First-principles data

compound & symmetry & method & remark & result \\
\hline
Mn2 O6 Pt1 & P321 & r2SCAN+U shifted to the HSE06 gap & - & calculated onset–gap separation (E$_{onset}$ − E$_{gap}$) 0.04 eV; threshold energy for direct absorption of 10 per micrometer 2.03 eV; optical absorption coefficient for vertical transitions at a wavelength of 589 nm 17 per μm; ideal PCE at 0.5 μm absorber thickness (direct transitions only) 27.3 % \\
monoclinic GeP & C2/m & r2SCAN+rVV10 shifted to the HSE06 gap & - & calculated onset–gap separation (E$_{onset}$ − E$_{gap}$) 0.52 eV; threshold energy for direct absorption of 10 per micrometer 2.38 eV; optical absorption coefficient for vertical transitions at a wavelength of 589 nm 6.9 per μm; ideal PCE at 0.5 μm absorber thickness (direct transitions only) 19.9 % \\
Cs4KCuSb2 & R-3m & r2SCAN+rVV10 shifted to the HSE06 gap & - & calculated onset–gap separation (E$_{onset}$ − E$_{gap}$) 0.59 eV; threshold energy for direct absorption of 10 per micrometer 2.04 eV; optical absorption coefficient for vertical transitions at a wavelength of 589 nm 22 per μm; ideal PCE at 0.5 μm absorber thickness (direct transitions only) 17.1 % \\
Ce1 Pu2 Rb3 Te6 & C2/m & r2SCAN+rVV10 shifted to the HSE06 gap & - & calculated onset–gap separation (E$_{onset}$ − E$_{gap}$) 0.60 eV; threshold energy for direct absorption of 10 per micrometer 3.29 eV; optical absorption coefficient for vertical transitions at a wavelength of 589 nm 0.00 per μm; ideal PCE at 0.5 μm absorber thickness (direct transitions only) 7.9 % \\
Cr2Se2ICl & Pmm2 & r2SCAN+rVV10 shifted to the HSE06 gap & - & calculated onset–gap separation (E$_{onset}$ − E$_{gap}$) 0.07 eV; threshold energy for direct absorption of 10 per micrometer 1.22 eV \\
Pa1 Se4 Tl4 & C2/m & r2SCAN+rVV10 shifted to the HSE06 gap & - & calculated onset–gap separation (E$_{onset}$ − E$_{gap}$) 0.08 eV; threshold energy for direct absorption of 10 per micrometer 3.60 eV; optical absorption coefficient for vertical transitions at a wavelength of 589 nm 1.8 per μm; ideal PCE at 0.5 μm absorber thickness (direct transitions only) 20.4 % \\
Co2 F5 & Cc & r2SCAN+U shifted to the HSE06 gap & - & calculated onset–gap separation (E$_{onset}$ − E$_{gap}$) 0.02 eV; threshold energy for direct absorption of 10 per micrometer 2.31 eV; optical absorption coefficient for vertical transitions at a wavelength of 589 nm 5.0 per μm; ideal PCE at 0.5 μm absorber thickness (direct transitions only) 14.5 % \\
BeGa2Te4 & I-4 & r2SCAN+rVV10 shifted to the HSE06 gap & - & calculated onset–gap separation (E$_{onset}$ − E$_{gap}$) 0.78 eV; threshold energy for direct absorption of 10 per micrometer 2.68 eV; optical absorption coefficient for vertical transitions at a wavelength of 589 nm 0.46 per μm; ideal PCE at 0.5 μm absorber thickness (direct transitions only) 12.3 % \\
Rb3MnCl6 & P21/c & r2SCAN+U+rVV10 shifted to the HSE06 gap & - & calculated onset–gap separation (E$_{onset}$ − E$_{gap}$) 0.12 eV; threshold energy for direct absorption of 10 per micrometer 3.26 eV; optical absorption coefficient for vertical transitions at a wavelength of 589 nm 0.00 per μm; ideal PCE at 0.5 μm absorber thickness (direct transitions only) 11.3 % \\
Be1 Cd1 Te2 & Cm & r2SCAN+rVV10 shifted to the HSE06 gap & - & calculated onset–gap separation (E$_{onset}$ − E$_{gap}$) 0.22 eV; threshold energy for direct absorption of 10 per micrometer 3.26 eV; optical absorption coefficient for vertical transitions at a wavelength of 589 nm 0.00 per μm; ideal PCE at 0.5 μm absorber thickness (direct transitions only) 9.5 % \\
Br1 Cl1 Np1 Se2 & P$\bar{1}$ & r2SCAN+rVV10 shifted to the HSE06 gap & - & calculated onset–gap separation (E$_{onset}$ − E$_{gap}$) 0.03 eV; threshold energy for direct absorption of 10 per micrometer 1.73 eV; optical absorption coefficient for vertical transitions at a wavelength of 589 nm 5.5 per μm; ideal PCE at 0.5 μm absorber thickness (direct transitions only) 29.2 % \\
brownmillerite Ba$_{2}$In$_{2}$O$_{5}$ & - & r2SCAN shifted to the HSE06 gap & - & calculated onset–gap separation (E$_{onset}$ − E$_{gap}$) 0.80 eV; threshold energy for direct absorption of 10 per micrometer 3.85 eV; optical absorption coefficient for vertical transitions at a wavelength of 589 nm 0.00 per μm; ideal PCE at 0.5 μm absorber thickness (direct transitions only) 3.3 % \\
Ba3 Bi2 Pd1 & Pnma & r2SCAN+rVV10 shifted to the HSE06 gap & - & calculated onset–gap separation (E$_{onset}$ − E$_{gap}$) 0.12 eV; threshold energy for direct absorption of 10 per micrometer 1.49 eV; optical absorption coefficient for vertical transitions at a wavelength of 589 nm 39 per μm; ideal PCE at 0.5 μm absorber thickness (direct transitions only) 18.4 % \\
Br6 Ta1 V1 & P$\bar{3}$1m & r2SCAN+U+rVV10 shifted to the HSE06 gap & - & calculated onset–gap separation (E$_{onset}$ − E$_{gap}$) 1.20 eV; threshold energy for direct absorption of 10 per micrometer 2.83 eV; optical absorption coefficient for vertical transitions at a wavelength of 589 nm 0.92 per μm; ideal PCE at 0.5 μm absorber thickness (direct transitions only) 15.1 % \\
CsHoGeSe3 & P21/m & r2SCAN+rVV10 shifted to the HSE06 gap & 4f levels left out & calculated onset–gap separation (E$_{onset}$ − E$_{gap}$) 0.15 eV; threshold energy for direct absorption of 10 per micrometer 2.31 eV; optical absorption coefficient for vertical transitions at a wavelength of 589 nm 2.3 per μm; ideal PCE at 0.5 μm absorber thickness (direct transitions only) 25.1 % \\
Pr1 Rb3 Sm2 Te6 & C2/m & r2SCAN+rVV10 shifted to the HSE06 gap & 4f levels left out & calculated onset–gap separation (E$_{onset}$ − E$_{gap}$) 0.77 eV; threshold energy for direct absorption of 10 per micrometer 2.80 eV; optical absorption coefficient for vertical transitions at a wavelength of 589 nm 0.00 per μm; ideal PCE at 0.5 μm absorber thickness (direct transitions only) 6.3 % \\
Ca3 In1 Sb3 & Pnma & r2SCAN+rVV10 shifted to the HSE06 gap & - & calculated onset–gap separation (E$_{onset}$ − E$_{gap}$) 0.59 eV; threshold energy for direct absorption of 10 per micrometer 1.84 eV; optical absorption coefficient for vertical transitions at a wavelength of 589 nm 20 per μm; ideal PCE at 0.5 μm absorber thickness (direct transitions only) 12.6 % \\
MnPS4 & P-1 & r2SCAN+rVV10 shifted to the HSE06 gap & - & calculated onset–gap separation (E$_{onset}$ − E$_{gap}$) 0.26 eV; threshold energy for direct absorption of 10 per micrometer 2.25 eV; optical absorption coefficient for vertical transitions at a wavelength of 589 nm 5.6 per μm; ideal PCE at 0.5 μm absorber thickness (direct transitions only) 24.8 % \\
Li1 O6 Ti3 & Cm & r2SCAN+U shifted to the HSE06 gap & - & calculated onset–gap separation (E$_{onset}$ − E$_{gap}$) 0.27 eV; threshold energy for direct absorption of 10 per micrometer 1.84 eV; optical absorption coefficient for vertical transitions at a wavelength of 589 nm 5.9 per μm; ideal PCE at 0.5 μm absorber thickness (direct transitions only) 24.4 % \\
Au1 Fr1 Po1 & Pmma & r2SCAN+rVV10 shifted to the HSE06 gap & - & calculated onset–gap separation (E$_{onset}$ − E$_{gap}$) 0.41 eV; threshold energy for direct absorption of 10 per micrometer 2.43 eV; ideal PCE at 0.5 μm absorber thickness (direct transitions only) 18.2 % \\
Be1 P1 & C2/m & r2SCAN shifted to the HSE06 gap & - & calculated onset–gap separation (E$_{onset}$ − E$_{gap}$) 1.54 eV; threshold energy for direct absorption of 10 per micrometer 2.59 eV; optical absorption coefficient for vertical transitions at a wavelength of 589 nm 0.00 per μm; ideal PCE at 0.5 μm absorber thickness (direct transitions only) 3.5 % \\
Cl6 K1 Rb2 Ti1 & Immm & r2SCAN+U+rVV10 shifted to the HSE06 gap & - & calculated onset–gap separation (E$_{onset}$ − E$_{gap}$) 0.28 eV; threshold energy for direct absorption of 10 per micrometer 5.02 eV; optical absorption coefficient for vertical transitions at a wavelength of 589 nm 0.00 per μm; ideal PCE at 0.5 μm absorber thickness (direct transitions only) 1.2 % \\
Cl5 Cs2 In3 & C2/m & r2SCAN+rVV10 shifted to the HSE06 gap & - & calculated onset–gap separation (E$_{onset}$ − E$_{gap}$) 0.33 eV; optical absorption coefficient for vertical transitions at a wavelength of 589 nm 0.00 per μm; ideal PCE at 0.5 μm absorber thickness (direct transitions only) 13.4 % \\
LaBiOSe2 & P4/nmm & r2SCAN shifted to the HSE06 gap + spin-orbit coupling & - & calculated onset–gap separation (E$_{onset}$ − E$_{gap}$) 0.00 eV; optical absorption coefficient for vertical transitions at a wavelength of 589 nm 51 per μm; ideal PCE at 0.5 μm absorber thickness (direct transitions only) 13.4 % \\
Co1 K1 Se3 Ti1 & P2$_{1}$/m & r2SCAN shifted to the HSE06 gap & - & calculated onset–gap separation (E$_{onset}$ − E$_{gap}$) 0.11 eV; threshold energy for direct absorption of 10 per micrometer 1.23 eV; optical absorption coefficient for vertical transitions at a wavelength of 589 nm 29 per μm; ideal PCE at 0.5 μm absorber thickness (direct transitions only) 25.6 % \\
As1 La1 S3 & P2$_{1}$/m & r2SCAN shifted to the HSE06 gap & - & calculated onset–gap separation (E$_{onset}$ − E$_{gap}$) 0.44 eV; threshold energy for direct absorption of 10 per micrometer 3.04 eV; optical absorption coefficient for vertical transitions at a wavelength of 589 nm 0.00 per μm; ideal PCE at 0.5 μm absorber thickness (direct transitions only) 7.2 % \\
Na3LaP2 & P-3m1 & r2SCAN shifted to the HSE06 gap & - & calculated onset–gap separation (E$_{onset}$ − E$_{gap}$) 0.55 eV; threshold energy for direct absorption of 10 per micrometer 2.30 eV; optical absorption coefficient for vertical transitions at a wavelength of 589 nm 0.00 per μm; ideal PCE at 0.5 μm absorber thickness (direct transitions only) 13.2 % \\
Ge1 Na2 Se3 & P2$_{1}$/c & r2SCAN+rVV10 shifted to the HSE06 gap & - & calculated onset–gap separation (E$_{onset}$ − E$_{gap}$) 0.09 eV; threshold energy for direct absorption of 10 per micrometer 3.21 eV; optical absorption coefficient for vertical transitions at a wavelength of 589 nm 0.00 per μm; ideal PCE at 0.5 μm absorber thickness (direct transitions only) 7.4 % \\
Ag2 Au1 F8 Tl1 & P$\bar{1}$ & r2SCAN shifted to the HSE06 gap & - & calculated onset–gap separation (E$_{onset}$ − E$_{gap}$) 0.21 eV; threshold energy for direct absorption of 10 per micrometer 2.81 eV; optical absorption coefficient for vertical transitions at a wavelength of 589 nm 0.00 per μm; ideal PCE at 0.5 μm absorber thickness (direct transitions only) 11.1 % \\
CdI2-type HfS$_{2}$ & - & r2SCAN+rVV10 shifted to the HSE06 gap & - & calculated onset–gap separation (E$_{onset}$ − E$_{gap}$) 0.93 eV; threshold energy for direct absorption of 10 per micrometer 2.90 eV; optical absorption coefficient for vertical transitions at a wavelength of 589 nm 0.00 per μm; ideal PCE at 0.5 μm absorber thickness (direct transitions only) 4.5 % \\
Ag1 Cu1 Ga2 O4 & P$\bar{6}$m2 & r2SCAN shifted to the HSE06 gap & - & calculated onset–gap separation (E$_{onset}$ − E$_{gap}$) 2.31 eV; threshold energy for direct absorption of 10 per micrometer 4.65 eV; optical absorption coefficient for vertical transitions at a wavelength of 589 nm 0.00 per μm; ideal PCE at 0.5 μm absorber thickness (direct transitions only) 0.6 % \\
Fr4 P4 Rb1 & Cm & r2SCAN+rVV10 shifted to the HSE06 gap & - & calculated onset–gap separation (E$_{onset}$ − E$_{gap}$) 0.34 eV; threshold energy for direct absorption of 10 per micrometer 0.85 eV; optical absorption coefficient for vertical transitions at a wavelength of 589 nm 8.0 per μm; ideal PCE at 0.5 μm absorber thickness (direct transitions only) 11.1 % \\